infinite-layer CaCuO2 by r²SCAN+D3(BJ) -> electronic DOS in a window of about ±0.4 eV centered on the Fermi energy 0.170 states/eV per atom